Simulation summary

Al$_2$Pd$_4$Ti$_3$ in C2/m
functional: r2SCAN meta-GGA
energy above the hull (EAH): 10 meV atom⁻¹
cohesion energy: 4.88 eV per atom
DOS at the Fermi level: 0.54 per eV per atom
γ$_{bare}$: 11.34 mJ/(mol K²)
crystallographic density D$_x$: 7.58 g/cc

Ga$_2$AuIrCa in P4/nmm
functional: r2SCAN meta-GGA
energy above the hull (EAH): 44 meV atom⁻¹
cohesion energy: 4.29 eV per atom
DOS at the Fermi level: 0.44 per eV per atom
γ$_{bare}$: 5.25 mJ/(mol K²)
crystallographic density D$_x$: 9.79 g/cc
ΔH$_f$ (incl. SOC): -0.619 eV per atom

Nb$_3$Se$_5$ in P1
functional: r2SCAN meta-GGA
energy above the hull (EAH): 20 meV atom⁻¹
cohesion energy: 5.01 eV per atom
DOS at the Fermi level: 0.10 per eV per atom
γ$_{bare}$: 1.84 mJ/(mol K²)
crystallographic density D$_x$: 6.66 g/cc

PtNaO$_3$ in R$\bar{3}$
functional: r2SCAN meta-GGA
energy above the hull (EAH): 40 meV atom⁻¹
cohesion energy: 4.01 eV per atom
DOS at the Fermi level: 0.08 per eV per atom
γ$_{bare}$: 0.90 mJ/(mol K²)
crystallographic density D$_x$: 7.04 g/cc
ΔH$_f$ (incl. SOC): -0.979 eV per atom

Ga$_5$CuLa$_6$ in Cmmm
functional: r2SCAN meta-GGA
energy above the hull (EAH): 83 meV atom⁻¹
cohesion energy: 4.00 eV per atom
DOS at the Fermi level: 0.88 per eV per atom
γ$_{bare}$: 24.8 mJ/(mol K²)
crystallographic density D$_x$: 6.48 g/cc

AgRu$_4$Hf$_5$ in P4/mmm
functional: r2SCAN meta-GGA
energy above the hull (EAH): 47 meV atom⁻¹
cohesion energy: 6.65 eV per atom
DOS at the Fermi level: 0.33 per eV per atom
γ$_{bare}$: 7.8 mJ/(mol K²)
crystallographic density D$_x$: 13.39 g/cc
ΔH$_f$ (incl. SOC): -0.674 eV per atom

La$_5$As$_4$Br in I4/m
functional: r2SCAN+rVV10
energy above the hull (EAH): 6 meV atom⁻¹
cohesion energy: 5.35 eV per atom
DOS at the Fermi level: 0.35 per eV per atom
γ$_{bare}$: 8.2 mJ/(mol K²)
crystallographic density D$_x$: 6.11 g/cc

AgAl5 in Pmmm
functional: r2SCAN meta-GGA
energy above the hull (EAH): 40 meV atom⁻¹
cohesion energy: 3.45 eV per atom
DOS at the Fermi level: 0.36 per eV per atom
γ$_{bare}$: 5.04 mJ/(mol K²)
crystallographic density D$_x$: 4.14 g/cc

SnZn$_2$SrSi in I4mm
functional: r2SCAN meta-GGA
energy above the hull (EAH): 60 meV atom⁻¹
cohesion energy: 2.87 eV per atom
DOS at the Fermi level: 0.18 per eV per atom
γ$_{bare}$: 2.10 mJ/(mol K²)
crystallographic density D$_x$: 5.57 g/cc
ΔH$_f$ (incl. SOC): -0.333 eV per atom

Zn$_2$NaK$_3$F$_9$ in P$\bar{3}$m1
functional: r2SCAN meta-GGA
energy above the hull (EAH): 3 meV atom⁻¹
cohesion energy: 3.68 eV per atom
DOS at the Fermi level: 0.20 per eV per atom
γ$_{bare}$: 7.2 mJ/(mol K²)
crystallographic density D$_x$: 3.59 g/cc

PtPd$_3$Fe$_2$ in Cmmm
functional: r2SCAN meta-GGA
energy above the hull (EAH): 37 meV atom⁻¹
cohesion energy: 4.73 eV per atom
DOS at the Fermi level: 0.63 per eV per atom
γ$_{bare}$: 8.94 mJ/(mol K²)
crystallographic density D$_x$: 12.17 g/cc
ΔH$_f$ (incl. SOC): -0.176 eV per atom

Sn$_3$In$_2$Mg in Cmmm
functional: r2SCAN meta-GGA
energy above the hull (EAH): 122 meV atom⁻¹
cohesion energy: 2.66 eV per atom
DOS at the Fermi level: 0.44 per eV per atom
γ$_{bare}$: 6.24 mJ/(mol K²)
crystallographic density D$_x$: 6.36 g/cc
ΔH$_f$ (incl. SOC): 0.058 eV per atom

AlGaIr$_2$ in Fm$\bar{3}$m
functional: r2SCAN meta-GGA
energy above the hull (EAH): 16 meV atom⁻¹
cohesion energy: 5.89 eV per atom
DOS at the Fermi level: 0.24 per eV per atom
γ$_{bare}$: 2.24 mJ/(mol K²)
crystallographic density D$_x$: 14.67 g/cc
ΔH$_f$ (incl. SOC): -0.695 eV per atom

In$_3$Zr in Pm$\bar{3}$m
functional: r2SCAN meta-GGA
energy above the hull (EAH): 56 meV atom⁻¹
cohesion energy: 3.50 eV per atom
DOS at the Fermi level: 0.49 per eV per atom
γ$_{bare}$: 4.60 mJ/(mol K²)
crystallographic density D$_x$: 8.07 g/cc

IrTiCa$_2$O$_6$ in P2$_1$/c
functional: r2SCAN meta-GGA
energy above the hull (EAH): 23 meV atom⁻¹
cohesion energy: 5.95 eV per atom
DOS at the Fermi level: 0.39 per eV per atom
γ$_{bare}$: 9.1 mJ/(mol K²)
crystallographic density D$_x$: 6.12 g/cc
ΔH$_f$ (incl. SOC): -2.668 eV per atom

NaK$_6$F$_8$ in P$\bar{3}$1m
functional: r2SCAN meta-GGA
energy above the hull (EAH): 75 meV atom⁻¹
cohesion energy: 3.56 eV per atom
DOS at the Fermi level: 1.11 per eV per atom
γ$_{bare}$: 39.1 mJ/(mol K²)
crystallographic density D$_x$: 2.51 g/cc